HSE06 run on Ba1 H1 I3 O9 (P2_1/c), oxygen monovacancy, atomic position 4e: 0.23, 0.63, 0.49 finished: (2+/0) CTL above the VBM = 1.66 eV, (2+/0) CTL below the CBM = 3.08 eV
r2SCAN+rVV10 with HSE06 band edges run on K3 Nb1 Se4 (Pnma), thulium substituting for potassium, 8d: 0.06, 0.55, 0.29 (remark: further charges may be stable; 4f levels left out) finished: (2+/1+) CTL above the VBM = 1.10 eV, (2+/1+) CTL below the CBM = 1.56 eV, (1+/0) CTL above the VBM = 2.08 eV, (1+/0) CTL below the CBM = 0.57 eV
r2SCAN with HSE06 band edges run on Y2Mo4O15 (P21/c), N on O's site, site 4e at 0.26 0.64 0.38 (remark: further charges may be stable) finished: (2+/0) CTL above the VBM = 2.08 eV, (2+/0) CTL below the CBM = 2.72 eV, (0/1-) CTL above the VBM = 2.48 eV, (0/1-) CTL below the CBM = 2.32 eV
r2SCAN with HSE06 band edges run on Li8 N2 Te1 (I4_1md), carbon substituting for nitrogen finished: (1+/0) CTL above the VBM = 0.77 eV, (1+/0) CTL below the CBM = 2.62 eV, (0/1-) CTL above the VBM = 1.96 eV, (0/1-) CTL below the CBM = 1.43 eV
DD-RSH-CAM run on wurtzite zinc selenide, selenium antisite on the zinc site finished: (1-/2-) CTL above the VBM = 2.28 eV, (1-/2-) CTL below the CBM = 0.83 eV
HSE06 run on Al1 Cu1 Se1 Te1 (Cc), copper antisite on the aluminum site finished: (0/1-) CTL above the VBM = 0.32 eV, (0/1-) CTL below the CBM = 1.84 eV, (1-/2-) CTL above the VBM = 0.94 eV, (1-/2-) CTL below the CBM = 1.22 eV
DD-RSH-CAM run on L-Mg2NF, vanadium substituting for magnesium finished: (0/1-) CTL above the VBM = 4.44 eV
r2SCAN with HSE06 band edges run on Bi2 Br1 Nd1 O4 (P4/mmm), nitrogen substituting for oxygen (remark: 4f levels left out) finished: (0/1-) CTL above the VBM = 1.41 eV, (0/1-) CTL below the CBM = 0.73 eV
r2SCAN+rVV10 with HSE06 band edges run on CsAgCl2 (Cmcm), interstitial H (remark: further charges may be stable) finished: (1+/1-) CTL above the VBM = 1.95 eV, (1+/1-) CTL below the CBM = 1.84 eV
DD-RSH-CAM run on CdGa4Sb4Se (R3m), C on Sb's site, site 3a at 0 0 0.75 finished: (0/1-) CTL above the VBM = 0.03 eV, (0/1-) CTL below the CBM = 0.88 eV
r2SCAN+rVV10 with HSE06 band edges run on La10 Se19 (P4_2/n), selenium monovacancy, Wyckoff position 8g (0.07, 0.61, 0.75) (remark: further charges may be stable) finished: (2+/0) CTL above the VBM = 0.23 eV, (2+/0) CTL below the CBM = 0.82 eV, (0/2-) CTL above the VBM = 0.97 eV, (0/2-) CTL below the CBM = 0.08 eV
r2SCAN with HSE06 band edges run on Cd4OS3 (Pmn21), Cd vacancy, site 4b at 0.23 0.68 0.0 finished: (4+/3+) CTL above the VBM = 0.26 eV, (4+/3+) CTL below the CBM = 1.51 eV, (3+/2+) CTL above the VBM = 0.50 eV, (3+/2+) CTL below the CBM = 1.27 eV, (2+/0) CTL above the VBM = 0.99 eV, (2+/0) CTL below the CBM = 0.78 eV
r2SCAN run on a-InGaZnO4, strontium substituting for indium, averaged over sites (remark: the same calculation in HSE06 failed its lab check; a learned potential made the glass) finished: (0/1-) CTL above the VBM = 0.31 eV
HSE06 run on amorphous Si2N2O, Sb on Si's site, mean over sites (remark: this method failed its lab check in oxides; a learned potential made the glass) finished: (1+/0) CTL above the VBM = 1.37 eV, (1+/0) CTL below the CBM = 3.31 eV, (0/1-) CTL above the VBM = 1.71 eV, (0/1-) CTL below the CBM = 2.98 eV, (1+/1-) CTL above the VBM = 1.54 eV, (1+/1-) CTL below the CBM = 3.14 eV
HSE06 run on a-Al2O3, aluminum self-interstitial, averaged over sites (remark: this method failed its lab check; a learned potential made the glass) finished: (3+/2+) CTL above the VBM = 3.79 eV, (3+/2+) CTL below the CBM = 1.67 eV, (2+/1+) CTL above the VBM = 3.38 eV, (2+/1+) CTL below the CBM = 2.08 eV, (3+/1+) CTL above the VBM = 3.59 eV, (3+/1+) CTL below the CBM = 1.88 eV
r2SCAN with HSE06 band edges run on 15R-zinc sulphide, sulfur antisite on the zinc site, at (0, 0, 0), Wyckoff 3a finished: (2+/1+) CTL above the VBM = 0.11 eV, (2+/1+) CTL below the CBM = 3.31 eV, (1+/0) CTL above the VBM = 0.71 eV, (1+/0) CTL below the CBM = 2.71 eV, (0/1-) CTL above the VBM = 2.00 eV, (0/1-) CTL below the CBM = 1.42 eV